compound & symmetry & case & method & remark & result \\
\hline
tetragonal MgHfZn2 & P4/mmm, no. 123 & - & DFT-r2SCAN & - & colour CIELAB (L*) 75; colour CIELAB (a*) 2; colour CIELAB (b*) -3; colour CIELAB (C*) 3 \\
LiCuMnCl6 & P42nm & - & r2SCAN+U & - & electron mass (in the ab plane) 4.2 m_e; electron mass (along c) 2.1 m_e \\
CaMg5As4 & P-3m1 & -4.5% biaxial strain in the (10-10) plane & HSE12 & - & lowest optical phonon at the zone centre (negative if imaginary) 72.21 cm⁻¹ \\
tetragonal In2CrCl4 & I4/mmm, no. 139 & - & r2SCAN+U+rVV10 & - & permittivity at 633 nm (ε1) 4.4; permittivity at 633 nm (ε2) 0.51 \\
tetragonal ZnBeSe2 & I-42d, no. 122 & - & DFT-r2SCAN & - & hole mass (in the ab plane) 0.65 m_e; hole mass (along c) 0.64 m_e \\
monoclinic C10H16MgO14 & P2/m, no. 10 & - & r2SCAN+rVV10 & - & electron density of states mass 5.2 m_e; effective density of conduction states at 300 K 2.9e+20 per cm³; distance to the next conduction band 1.01 eV; hole mass 3.9 m_e; hole density of states mass 5.9 m_e; effective density of valence states at 300 K 3.6e+20 per cm³ \\
tetragonal CoIr & P4/mmm, no. 123 & - & DFT-r2SCAN & - & permittivity at 633 nm (ε1) -26; permittivity at 633 nm (ε2) 39 \\
tetragonal Cs2SeBr4Cl2 & I4/mmm, no. 139 & - & r2SCAN+rVV10 shifted to the HSE06 gap & - & refractive index at long wavelengths 2.22; electronic permittivity 4.92; refractive index at 589 nm 2.44; birefringence at long wavelengths 0.198; birefringence at 589 nm 0.334; onset of direct absorption at 1 per μm 2.92 eV \\
SmBi2O4I & P4/mmm & at 300 K & DFT-r2SCAN & - & frequency below which heat is carried (50%) 62 cm-1; frequency below which heat is carried (90%) 258 cm-1 \\
hexagonal LaCuSn & P6_3/mmc, no. 194 & - & DFT-r2SCAN & - & unscreened plasma energy of free electrons 2.01 eV; least unscreened plasma energy over polarisations 1.24 eV; lowest plasmon 12.57 eV; sunlight absorbed by an opaque piece 50 %; daylight through a 10 nm film 36 %; width of hyperbolic range 0.00 eV \\
trigonal PtTl2F6 & P-3m1, no. 164 & uniaxial strain ε = +1.5% along [1-100] & DFT-HSE06 & - & calculated smallest direct gap 3.950 eV; median energy of the optical transitions 8.565 eV \\
rhombohedral MgZnSSe & R3m, no. 160 & - & vdW-DF-C09 & doubtful: it includes the strain energy of another functional's geometry & energy of formation -1.06 eV/atom \\
monoclinic MgCdCu4P4 & C2/m, no. 12 & - & HLE17 & - & density of states within about 0.2 eV of the Fermi level 0.514 states/eV per atom \\
tetragonal SrYAg & I4mm, no. 107 & - & DFT-r2SCAN & - & nearest neighbours (Y–Ag) 3.04 Å; nearest neighbours (Sr–Ag) 3.44 Å \\
CaFe2O4-type NaTi2O4 & - & - & DFT-r2SCAN & the magnetic order is undecided & largest atomic moment 0.36 μB; magnetisation 0.16 T; size of the spin polarisation at Fermi level 100 %; lead of parallel spins over the best other order 3 meV per magnetic atom \\
orthorhombic TlSrVO4 & P2_12_12_1, no. 19 & at 300 kelvin & DFT-r2SCAN & - & lattice thermal conductivity within one 100 nm grain (a) 0.83 W/(m K); lattice thermal conductivity within one 100 nm grain (b) 0.85 W/(m K); lattice thermal conductivity within one 100 nm grain (c) 0.73 W/(m K) \\